First-principles data

rhombohedral UCaAs₂ (R-3m) was studied in r2SCAN+rVV10, where its K/G equals 1.56, its longitudinal wave speed cL equals 4.24 km s⁻¹, its transverse sound velocity equals 2.50 km s⁻¹, its vm equals 2.77 km s⁻¹, its θ_Debye equals 278 K and its glass limit of κ_lat equals 0.59 W/mK.

Within r2SCAN+rVV10, C8H6Cl2O2 (P-1) is found to have a computed smallest direct gap of 3.72 eV.

Within r2SCAN+rVV10, orthorhombic NpMgCsTe₃ (Cmcm) is found to have a magnetization of 0.20 T.

rhombohedral Nb₅Os₃Cd₈O₂₈ (R-3m) was studied in DFT (r2SCAN), where its computed VBM–CBM gap equals 0.83 eV.

Ba(OH)I·4H2O (P-1) was studied in r2SCAN+rVV10, where its nearest-neighbour O–H distance equals 0.97 Å, its nearest-neighbour H–I distance equals 2.59 Å and its nearest-neighbour Ba–O distance equals 2.74 Å.

Within r2SCAN+rVV10, MnTaSe4 (C2/m) is found to have a layer thickness between outermost atomic planes of 3.08 Å, a layer-to-layer distance in the crystal of 6.05 Å and a shortest interlayer contact of 3.63 Å.

Nitrogen at the oxygen position in alpha-PbO2-type SnO₂ (Pbcn) was studied in r2SCAN with HSE06 band edges, where its number of singly occupied orbitals in the +3 charge state equals 2, its number of singly occupied orbitals in the +2 charge state equals 1, its number of singly occupied orbitals in the +1 charge state equals 0.00, its number of singly occupied orbitals in the 0 charge state equals 1 and its number of singly occupied orbitals in the -1 charge state equals 0.00.

cubic IrNbTaV (F-43m) was studied in optB88-vdW, where its volume per atom equals 15.8 Å^3/atom.

Within DFT (r2SCAN), tetragonal AuAg₄Sc₅ (P4/mmm) is found to have a CIELAB lightness L* of 64, a CIELAB red-green coordinate a* of 12, a CIELAB yellow-blue coordinate b* of -4 and a C* of 12.

Within DFT (LDA), Ba2CuO3 (Immm) (+3.6% biaxial strain in the (001) plane) is found to have a R(589 nm) of 14.14 %, an index of refraction n for 589 nm light of 2.118, an extinction coefficient at 589 nm of 0.382, an index of refraction n for 193 nm light of 2.161 and an extinction coefficient at 193 nm of 0.824.

A sulfur-on-mercury antisite defect in cubic ZnHg₃S₄ (P-43m) was studied in r2SCAN+rVV10 with HSE06 band edges, where its ZPL (h⁺ capture at q = 0) equals 0.55 eV and its relaxation energy for hole capture in charge state 0 equals 0.36 eV.

Within r2SCAN+rVV10, monoclinic MgBa₂Cl₆ (P2₁/c) is found to have an electric field gradient Vzz at Ba of 3.53 ×10²¹ V/m², an EFG asymmetry parameter η at the Ba site of 0.93, an abs(CQ) for Ba of 20.2 MHz, a highest Ba NQR frequency of 11.4 MHz, an electric field gradient Vzz at Mg of 0.70 ×10²¹ V/m² and an EFG asymmetry parameter η at the Mg site of 0.77.

rhombohedral PuK₂RbI₆ (R3) was studied in r2SCAN+rVV10, where its site-resolved magnetic moment (Pu) equals 4.93 μB.

orthorhombic In₄IrCa (Cmcm) was studied in DFT (r2SCAN), where its CIELAB lightness L* equals 82, its CIELAB red-green coordinate a* equals 0.00, its CIELAB yellow-blue coordinate b* equals 2 and its C* equals 2.

Within r2SCAN+U, rhombohedral ZrMnO₃ (R3c) is found to have a nearest-neighbour Zr–O distance of 2.05 Å and a nearest-neighbour Mn–O distance of 2.12 Å.

Within hybrid DFT (HSE06), monoclinic Al₂Si₃C₄O (P2₁) is found to have a computed VBM–CBM gap of 3.53 eV.